DFT results

Ca2Ga3Al2 (space group C2/m, No. 12)
functional: r²SCAN
states at the Fermi level per eV per atom of its element (Ca 3d): 0.26
states at the Fermi level per eV per atom of its element (Ga 4s): 0.064
states at the Fermi level per eV per atom of its element (Ga 4p): 0.21
states at the Fermi level per eV per atom of its element (Al 3p): 0.19

VNi6Pd (space group P4/mmm, No. 123)
functional: r²SCAN
states at the Fermi level per eV per atom of its element (V 3d): 0.90
states at the Fermi level per eV per atom of its element (Ni 3d): 1.18
states at the Fermi level per eV per atom of its element (Pd 4d): 0.72

HfNiSi3 (space group Cmmm, No. 65)
functional: r²SCAN
states at the Fermi level per eV per atom of its element (Hf 5d): 0.34
states at the Fermi level per eV per atom of its element (Ni 3d): 0.11
states at the Fermi level per eV per atom of its element (Si 3p): 0.098

Sc6SiTe3S2 (space group C2/m, No. 12)
functional: r²SCAN
states at the Fermi level per eV per atom of its element (Sc 3d): 0.80
states at the Fermi level per eV per atom of its element (Si 3p): 0.078
states at the Fermi level per eV per atom of its element (Te 5s): 0.005
states at the Fermi level per eV per atom of its element (Te 5p): 0.081
states at the Fermi level per eV per atom of its element (S 3p): 0.037

CaNi4Ge (space group Cmmm, No. 65)
functional: r²SCAN
states at the Fermi level per eV per atom of its element (Ca 3d): 0.16
states at the Fermi level per eV per atom of its element (Ni 3d): 0.61
states at the Fermi level per eV per atom of its element (Ge 4s): 0.026
states at the Fermi level per eV per atom of its element (Ge 4p): 0.35

LaAg2GaSn (space group P4/nmm)
functional: r²SCAN
states at the Fermi level per eV per atom of its element (Sn 5p): 0.39

Sr8Pd2Pt (space group C2/m, No. 12)
functional: r²SCAN
states at the Fermi level per eV per atom of its element (Sr 4d): 0.47
states at the Fermi level per eV per atom of its element (Pd 4d): 0.055
states at the Fermi level per eV per atom of its element (Pt 5d): 0.047

La3Ag4Si2 (space group C2/m, No. 12)
functional: r²SCAN
states at the Fermi level per eV per atom of its element (La 5d): 0.47
states at the Fermi level per eV per atom of its element (La 4f): 0.057
states at the Fermi level per eV per atom of its element (Ag 4d): 0.024
states at the Fermi level per eV per atom of its element (Si 3p): 0.18

Pt6AgB3 (space group Cm, No. 8)
functional: r²SCAN
states at the Fermi level per eV per atom of its element (Pt 5d): 0.28
states at the Fermi level per eV per atom of its element (Ag 4d): 0.073
states at the Fermi level per eV per atom of its element (B 2p): 0.22

Sc2Cu3Ga4 (space group Cmce, No. 64)
functional: r²SCAN
states at the Fermi level per eV per atom of its element (Sc 3d): 1.19
states at the Fermi level per eV per atom of its element (Cu 3d): 0.13
states at the Fermi level per eV per atom of its element (Ga 4s): 0.045
states at the Fermi level per eV per atom of its element (Ga 4p): 0.38

Sr2MgReO6 (space group C2/m, No. 12)
functional: r²SCAN
states at the Fermi level per eV per atom of its element (Sr 4d): 0.077
states at the Fermi level per eV per atom of its element (Re 5d): 1.92
states at the Fermi level per eV per atom of its element (O 2p): 0.21

AuGeTe (space group Pmn21, No. 31)
functional: r2SCAN+rVV10
states at the Fermi level per eV per atom of its element (Au 5d): 0.12
states at the Fermi level per eV per atom of its element (Ge 4s): 0.096
states at the Fermi level per eV per atom of its element (Ge 4p): 0.29
states at the Fermi level per eV per atom of its element (Te 5s): 0.010
states at the Fermi level per eV per atom of its element (Te 5p): 0.35

Li6Pt2Cu (space group R-3m, No. 166)
functional: r²SCAN
states at the Fermi level per eV per atom of its element (Pt 5d): 0.18
states at the Fermi level per eV per atom of its element (Cu 3d): 0.091

MnNi2Au (space group P4/mmm)
functional: r²SCAN
states at the Fermi level per eV per atom of its element (Mn 3d): 0.11
states at the Fermi level per eV per atom of its element (Ni 3d): 1.08
states at the Fermi level per eV per atom of its element (Au 5d): 0.19

PtCu2Au5 (space group Pbam, No. 55)
functional: r²SCAN
states at the Fermi level per eV per atom of its element (Pt 5d): 0.35
states at the Fermi level per eV per atom of its element (Cu 3d): 0.18
states at the Fermi level per eV per atom of its element (Au 5d): 0.074